According to DFT-LDA, Se substituting for P in UPTe (space group I4/mmm) (1 in 10) has a density of states within about 0.4 eV of the Fermi level of 2.125 states/eV per atom, a spin polarisation near the Fermi level of 61.67 %, a net spin moment of the cell of 15.28 μB and a largest spin moment on one atom of 1.387 μB. According to r2SCAN+U, VCaP4O12 (space group C2/c) (temperature: 300 K) has a cubic forces at classical thermal displacements percent of harmonic of 13. According to r²SCAN, intermetallic NiRh8 (space group I4/mmm) has a largest spin moment within a sphere of 0.76 μB. According to r2SCAN+U, the bismuth copper oxide BiCu3O4 (space group Pm-3n) has a volume of 11.6 Å³ per atom. At the r2SCAN+rVV10 level, the rubidium tantalum niobium oxide RbTaNb2O8 (space group Cmmm) shows a density of 6.14 g/cm³, an energy above competing phases of 23 meV/atom and a cohesive energy of 6.71 eV/atom. At the r2SCAN+rVV10 level, Al2In4N5As (space group P3m1) shows a density of states within about 0.4 eV of the Fermi level of 0.148 states/eV per atom. According to r²SCAN, TcAg3I2F6 (space group P-1) has a calculated band gap with spin-orbit coupling of 0.00 eV. At the r2SCAN with HSE06 band edges level, Ta vacancy in Ag2Ta4O11 (space group R-3c) (site 6b at 0 0 0, in equilibrium with the phases into which the crystal would decompose) shows a formation energy with Fermi level at valence band top (charge -4) of 11.86 eV and a formation energy with Fermi level at valence band top (charge -5) of 13.43 eV. At the r²SCAN level, the lanthanum gadolinium gold oxide La2GdAuO6 (space group P-1) shows an electrons per atom (filled shells, La 5d) of 1.2, a band centre from the valence band top (filled shells, La 5d) of -2.43 eV, an electrons per atom (filled shells, La 4f) of 0.2, a band centre from the valence band top (filled shells, La 4f) of -1.50 eV, an electrons per atom (filled shells, Gd 5d) of 1.1 and a band centre from the valence band top (filled shells, Gd 5d) of -2.31 eV. At the r2SCAN with spin–orbit coupling level, the barium gallium oxide Ba3Ga2O6 (space group I4/mmm) shows a undoped Seebeck coefficient with scattering by density of states (900 K) of -779 μV/K. At the HSE06 with spin–orbit coupling level, electrons in Sc2S3 (space group P-1) shows a highest power factor over relaxation time (300 K) of 19 ×10¹⁰ W/(m K² s), a highest power factor over relaxation time (600 K) of 32 ×10¹⁰ W/(m K² s) and a highest power factor over relaxation time (900 K) of 44 ×10¹⁰ W/(m K² s). According to r²SCAN, the silver palladium gold oxide AgPd2AuO4 (space group P2/m) has a colour CIELAB (L*) of 68, a colour CIELAB (a*) of 6, a colour CIELAB (b*) of 10 and a colour CIELAB (C*) of 12. At the PBEsol with spin–orbit coupling level, vulcanite CuTe (space group Pmmn) shows a resistivity rise at 300 K of 0.34 % per K, a resistivity at 77 K of 7.3 μΩ cm, a resistivity of 8nm wire along best of three axes at 300 K of 27 μΩ cm, a current weighted mean free path at 300 K of 5.7 nm, a Drude lifetime at 300 K of 5.7 fs and an electronic thermal conductivity by Wiedemann Franz at 300 K of 23 W/(m K). At the HSE level, a vacancy–S defect pair (Va_Hf–S_O) in monoclinic HfO2 (remark: S_O–v_Hf can rearrange into a lower defect) shows a metastable transition level above valence band (+3/+2) of 0.41 eV, a metastable transition level below conduction band (+3/+2) of 5.28 eV, a metastable transition level above valence band (+2/+1) of 4.32 eV, a metastable transition level below conduction band (+2/+1) of 1.37 eV, a metastable transition level above valence band (-1/-2) of 2.93 eV and a metastable transition level below conduction band (-1/-2) of 2.76 eV. Experiment gives MgF2 (rutile, P42/mnm) a refractive index of 1.378. According to G0W0+BSE, fluorite-type MgF2 has a binding energy of the lowest direct exciton of 1.387 eV, an energy of the lowest bright exciton of 10.14 eV and a refractive index at 589 nm with excitons of 1.425. At the r2SCAN+rVV10 with HSE06 band edges level, a vacant In site (Va_In) in strontium indium phosphide SrIn2P2 (space group P6_3/mmc) (at the chemical potential limit most favorable to the defect) shows a formation energy with Fermi level at valence band top (charge -3) of 3.23 eV. At the r²SCAN level, the sodium magnesium arsenide NaMgAs (space group P4/nmm) shows an isochoric specific heat at 298 K of 0.573 J/(g K). According to r2SCAN+rVV10, amorphous As13Ge10Te77 (remark: a learned potential made the glass) has a density of 5.495 g/cm³, a Young's modulus of 18.840 GPa, a mean coordination of 2.467, a mean bond length of 2.717 Å and a formation energy of 0.096 eV/atom. According to r²SCAN, the calcium magnesium scandium sulfide CaMgSc4S8 (space group R3m) has a static permittivity of 13.3. According to r²SCAN, TaVP4 (space group Cm) has a resistivity times mean free path along worst axis of 357 ×10⁻¹⁶ Ω m². At the r²SCAN level, the sodium magnesium uranium sulfide Na2MgUS4 (space group P2/m) shows a volume of 21.7 Å³ per atom. According to r²SCAN, the sodium rhenium oxide Na2ReO3 (space group P6_3/mcm) has a mean phonon frequency (Na) of 195 cm-1, a mean phonon frequency (Re) of 201 cm-1 and a mean phonon frequency (O) of 434 cm-1. At the r²SCAN level, intermetallic Er2RuIn (space group P4/mmm) shows a colour CIELAB (L*) of 75, a colour CIELAB (a*) of 2, a colour CIELAB (b*) of -1 and a colour CIELAB (C*) of 2. According to GGA-PBEsol, a (100) surface slab of gadolinium vanadium oxide GdVO4 (thickness ≈ 7 Å) has a largest spin moment on one atom of 6.855 μB.